DFT results

At the HSE06 level, Zn2Cd3S3Se2 (R3m) shows a crystallographic density D_x of 4.886 g/cm3, an avg. NN distance r_NN of 2.485 angstrom, a lattice parameter a of 4.087 angstrom, a c of 50.89 angstrom and an average distance from the Zn site to its 4 nearest neighbors of 2.440 angstrom. According to r²SCAN, Ni2IrZn6 (P-3m1) (remark: elastically unstable) has a crystallographic density D_x of 10.1 g/cm3. According to r²SCAN+D3(BJ), C10H12Cl2AgN4O2 (P-1) has a crystallographic density D_x of 2.068 g/cm3, an avg. NN distance r_NN of 1.271 angstrom, a lattice parameter a of 3.781 angstrom, a b lattice parameter of 7.375 angstrom, a c of 11.60 angstrom and an average distance from the Ag site to its 2 nearest neighbors of 2.191 angstrom. At the r²SCAN level, layered LiCoO2 (R-3m) (no spin) shows a crystallographic density D_x of 5.12 g/cm3 and an energy of cohesion of 4.75 eV per atom. When LiCoO2 (R-3m) is measured, the density is 5.03 g/cm³. According to rVV10, Hf4S3Se3Te2 (P3m1) has a crystallographic density D_x of 6.875 g/cm3, an avg. NN distance r_NN of 2.672 angstrom, a lattice parameter a of 3.793 angstrom, a c of 25.24 angstrom and an average distance from the Hf site to its 6 nearest neighbors of 2.709 angstrom. At the r²SCAN level, SbAs3O6 (P2_1) shows a crystallographic density D_x of 4.40 g/cm3, a signed distance to the hull of all other phases (positive above) of 1 meV per atom and an energy of cohesion of 4.13 eV per atom. According to PBEsol, HfTiMn4 (F-43m) has a crystallographic density D_x of 9.55 g/cm3, a signed distance to the hull of all other phases (positive above) of 20 meV per atom and a DOS at E_F of 1.02 per eV per atom. According to r²SCAN+rVV10, glassy Se0.47Te0.34As0.19 has a dens. of 4.921 g/cm3, an elastic modulus of 15.836 GPa, a CN_avg of 2.270 and a mean bond length of 2.553 angstrom. According to r²SCAN+U, YMnBO5 (P-1) has a crystallographic density D_x of 5.01 g/cm3. At the r²SCAN+rVV10 level, glassy indium tin zinc oxide (Sn/(In+Sn+Zn) = 0.28, Zn/(In+Sn+Zn) = 0.2) (remark: a learned potential made the glass) shows a dens. of 6.583 g/cm3, an elastic modulus of 114.789 GPa, an average cation coordination number of 5.460, a mean bond length of 2.104 angstrom and a ΔE_form of -1.747 eV per atom. At the SCAN level, pyrochlore Y2Ti2O7 shows a crystallographic density D_x of 5.00 g/cm3. When Y2Ti2O7 (Fd-3m) is measured, the density is 5030 kg/m³. At the r²SCAN level, Ce2CoSe4 (P2_1) shows a crystallographic density D_x of 5.83 g/cm3, a signed distance to the hull of all other phases (positive above) of 49 meV per atom and an energy of cohesion of 4.88 eV per atom. According to r²SCAN, Fe8AuAl (P4/mmm) has a crystallographic density D_x of 8.86 g/cm3, a signed distance to the hull of all other phases (positive above) of 32 meV per atom, an energy of cohesion of 4.49 eV per atom and a DOS at E_F of 0.51 per eV per atom. According to r²SCAN+rVV10, glassy Te0.59Si0.34Sn0.07 (remark: a learned potential made the glass) has a dens. of 4.540 g/cm3, an elastic modulus of 21.886 GPa, a CN_avg of 2.820, a mean bond length of 2.589 angstrom and a ΔE_form of 0.001 eV per atom. According to r²SCAN+rVV10, amorphous Hf35Zr24Lu22Al19 oxide (remark: a learned potential made the glass) has a dens. of 7.555 g/cm3, an elastic modulus of 146.822 GPa, an average cation coordination number of 6.121, a mean bond length of 2.103 angstrom and a ΔE_form of -3.631 eV per atom. At the r²SCAN level, Li3CoPt4 (I4/mmm) shows a crystallographic density D_x of 13.50 g/cm3, a signed distance to the hull of all other phases (positive above) of 70 meV per atom, an energy of cohesion of 4.49 eV per atom and a DOS at E_F of 0.32 per eV per atom. At the r²SCAN level, Y3Rh6Ga5 (Pmmn) shows a crystallographic density D_x of 8.59 g/cm3, a signed distance to the hull of all other phases (positive above) of 0 meV per atom, an energy of cohesion of 5.13 eV per atom and a DOS at E_F of 0.35 per eV per atom. At the r²SCAN level, Ta8Si9As7 (P4mm) shows a crystallographic density D_x of 9.64 g/cm3, a signed distance to the hull of all other phases (positive above) of 8 meV per atom, an energy of cohesion of 5.77 eV per atom and a DOS at E_F of 0.24 per eV per atom. At the r²SCAN level, K27NaLi4Si32 (R3) shows a crystallographic density D_x of 1.70 g/cm3, a signed distance to the hull of all other phases (positive above) of 7 meV per atom and an energy of cohesion of 2.97 eV per atom. According to r²SCAN, Y2Ni3PtGe4 (P-4m2) has a crystallographic density D_x of 8.56 g/cm3. According to r²SCAN+U, Li7Cu5Mn12O32 (R3) has a crystallographic density D_x of 4.69 g/cm3, a signed distance to the hull of all other phases (positive above) of 18 meV per atom and a DOS at E_F of 0.20 per eV per atom. According to r²SCAN, Ca3Be2Ge4 (C2/m) has a crystallographic density D_x of 3.92 g/cm3, a signed distance to the hull of all other phases (positive above) of -29 meV per atom, an energy of cohesion of 3.82 eV per atom and a DOS at E_F of 0.25 per eV per atom. According to r²SCAN+rVV10, Cs2NpO4 (I4/mmm) has a crystallographic density D_x of 6.75 g/cm3, a signed distance to the hull of all other phases (positive above) of -114 meV per atom and an energy of cohesion of 5.30 eV per atom. According to r²SCAN, NaCl-type HgSe has a crystallographic density D_x of 9.84 g/cm3, an energy of cohesion of 1.61 eV per atom and a DOS at E_F of 0.589 per eV per atom. When HgSe (F-43m) is measured, the cohesive energy is 1.82 eV per atom (298 K). When HgSe (tiemannite, F-43m) is measured, the density is 8.266 g/cm³.